First-principles data

[r2SCAN] ordered SrSi₀.₅Ge₀.₅H₆ (R3̄m, no. 166): cell volume V (hexagonal axes) = 481.3 Å³, number of atoms in the cell = 48, volume per atom = 10.03 Å³
[HSE06] BeCu₂S₄Sn (I4̄, no. 82): cell volume = 297.1 Å³, number of formula units Z = 2
[r²SCAN+rVV10] AuRbSrTe (P4/mmm, no. 123): unit cell volume = 153.0 Å³, number of atoms in the cell = 4
[LDA] CuO (P4₂/mmc, no. 131): volume of the conventional unit cell (Z = 2) = 41.34 Å³
[r2SCAN] BeO₇Si₂Sr₂ (P4̄2₁m, no. 113): unit cell volume = 300.2 Å³, number of formula units Z = 2, volume per atom = 12.51 Å³
[HISS] Cu₄Ga₂Zr₃ (P6̄2m, no. 189): unit cell volume (9 atoms) = 145.1 Å³
[r2SCAN] ordered Ga₀.₅Al₀.₅N (P4/nmm, no. 129): unit cell volume (8 atoms) = 70.71 Å³, volume per atom = 8.839 Å³
[HSE06] F₅OSn₂ (C2/m, no. 12): conventional cell volume (32 atoms) = 468.5 Å³, volume per atom = 14.64 Å³
[PBEsol] CrMo₂W₆ (Immm, no. 71): unit cell volume = 272.7 Å³, number of formula units Z = 2
[r2SCAN] Br₃CdITeZn₂ (Imm2, no. 44): unit cell volume = 533.1 Å³, number of formula units Z = 2
[r²SCAN+rVV10] K₃Mo₂NaO₈ (C2/c, no. 15): unit cell volume = 919.5 Å³, number of formula units Z = 4
[PBEsol] InLiNiZr (F4̄3m, no. 216): cell volume V (Z = 4) = 246.2 Å³, volume per atom = 15.39 Å³
[rev-vdW-DF2] kagome Fe3Sn2 (R-3m): unit cell volume (hexagonal axes, 30 atoms) = 476.1 Å³
[vdW-DF-cx] LiNbO₅Pb₂ (Pmm2, no. 25): cell volume (9 atoms) = 133.8 Å³
[HSE06] Cu₂Pb₃Ti₃ (P6̄2m, no. 189): cell volume V (8 atoms) = 150.4 Å³
[PET-OMAD-S (machine-learned potential)] BN (P6̄m2, no. 187): conventional cell volume (2 atoms) = 11.55 Å³
[MACE-MPA-0 (machine-learned potential)] Hf₂RuTi₂ (R3̄m, no. 166): unit cell volume (hexagonal axes, 15 atoms) = 269.2 Å³, volume per atom = 17.94 Å³
[r2SCAN] Ag₂Mg₈Pt (C2/m, no. 12): conventional cell volume = 430.3 Å³, number of atoms in the cell = 22
[r2SCAN] MnAlSi2 (Cmcm): unit cell volume (32 atoms) = 492.5 Å³
[r²SCAN+rVV10] C₆H₂N₁₄O₄ (P2₁/c, no. 14): cell volume V (Z = 2) = 580.8 Å³
[r2SCAN] BiCs (P4/mmm, no. 123): volume of the unit cell (Z = 1) = 81.36 Å³
[rSCAN] Ba₂O₉SrTi₃ (P4mm, no. 99): unit cell volume (Z = 1) = 188.5 Å³, volume per atom = 12.57 Å³
[r2SCAN] AlCdSSb (Pca2₁, no. 29): unit cell volume = 432.5 Å³, number of atoms in the cell = 16, volume per atom = 27.03 Å³
[r2SCAN] Al₃C₃Hf₄W₂ (C2/c, no. 15): unit-cell volume (Z = 4) = 719.0 Å³